With r2SCAN+D4, we obtain for monoclinic AsIO4 [C2/c] a magnetic moment of 0.00 μB per formula unit.

Calculations on monoclinic BaMn3O6 [C2/m] with r2SCAN+U (remark: the magnetic order is undecided) yield a magnetic moment of 11.0 μB per formula unit.

With r2SCAN meta-GGA, we obtain for Ir2MoSi [P4/mmm] a total magnetic moment of 0.00 μB/formula unit.

With DFT (PBEsol), we obtain for CeSI [Pbca] a magnetic moment of 0.99 μB/formula unit.

With r2SCAN meta-GGA, we obtain for monoclinic BiZr8Te15 [Cm] a magnetic moment per formula unit of 0.00 μB.

With HSE06+D3, we obtain for orthorhombic HfSnO4 [Cmmm] a magnetic moment of 0.00 μB per formula unit.

With MS2, we obtain for orthorhombic CoPtGeSi [Pmm2] (remark: another spin order may be lower) a magnetic moment per formula unit of 0.61 μB.

Calculations on monoclinic Sc5Te4Se [C2/m] with r2SCAN meta-GGA yield a total spin moment per formula unit of 0.00 μB.

Calculations on orthorhombic BaVN2 [Cmce] with r2SCAN meta-GGA yield a total magnetic moment per formula unit of 0.00 μB.

With r2SCAN+rVV10, we obtain for monoclinic HfMoSn2Se8 [C2/m] (remark: another spin order may be lower) a net moment of 1.91 μB/formula unit.

With HSE06 hybrid DFT, we obtain for tetragonal HoY2O4I [P4/mmm] (remark: another spin order may be lower) a net moment per formula unit of 4.0 μB.

Calculations on L10 FeNi [P4/mmm] with DFT (PBE) yield a net moment per formula unit of 3.19 μB.

With r2SCAN meta-GGA, we obtain for Co2AlB2 [Cmmm] a total spin moment of 0.00 μB per formula unit.

Calculations on hexagonal CaNi3Ga2 [P6/mmm] with r2SCAN meta-GGA yield a net moment per formula unit of 0.00 μB.

Calculations on tetragonal MnZnSe2 [P-4m2] with rVV10 (remark: not the ground state) yield a total spin moment per formula unit of 5.00 μB.

Calculations on trigonal ScNi3Al2 [P-3m1] with r2SCAN meta-GGA yield a total magnetic moment of 0.00 μB/formula unit.

Calculations on monoclinic Sr2RuZnO6 [C2/m] with DFT (PBEsol) yield a total magnetic moment per formula unit of 2.00 μB.

Calculations on orthorhombic Hf3BN [Pnma] with r2SCAN meta-GGA yield a net moment of 0.00 μB/formula unit.

Calculations on rhombohedral Li3RuNi3O8 [R-3m] with r2SCAN+rVV10 (remark: another spin order may be lower) yield a total spin moment per formula unit of 4.31 μB.

With DFT-LDA, we obtain for cubic Mn2CoGe [F-43m] (remark: doubtful) a total magnetic moment of 2.91 μB per formula unit.

Calculations on orthorhombic Ba4GeSiS8 [Pmc2_1] with r2SCAN meta-GGA yield a magnetic moment of 0.00 μB/formula unit.

Calculations on orthorhombic CrIn2Se4 [Imma] with r2SCAN meta-GGA yield a net moment of 3.74 μB/formula unit.

Calculations on cubic K2SnCl6 [Fm-3m] with r2SCAN+rVV10 yield a magnetic moment per formula unit of 0.00 μB.

With HSE03, we obtain for tetragonal CsNdTi2O6 [P4/mmm] (remark: other calculations of this phase find no net moment) a magnetic moment of 3.0 μB per formula unit.

With r2SCAN+rVV10, we obtain for cubic CsTaBr6 [F-43m] a net moment per formula unit of 0.00 μB.

Calculations on hexagonal NaH [P6_3/mmc] with r2SCAN meta-GGA yield a net moment of 0.00 μB/formula unit.

With r2SCAN meta-GGA, we obtain for cubic PdV4Se8 [F-43m] a net moment per formula unit of 6.81 μB.

With vdW-DF, we obtain for CrSBr [Pmmn] a total magnetic moment of 3.0 μB per formula unit.

With vdW-DF-C09, we obtain for triclinic C6H14CuN4O12 [P-1] a net moment of 1.00 μB/formula unit.

Calculations on orthorhombic Na2MnTiF8 [Cmmm] with r2SCAN+U yield a net moment per formula unit of 5.00 μB.

With r2SCAN meta-GGA, we obtain for monoclinic OsOF3 [Cc] a total magnetic moment of 0.00 μB per formula unit.

With r2SCAN0, we obtain for AlPO4 [P21] a total magnetic moment of 0.00 μB per formula unit.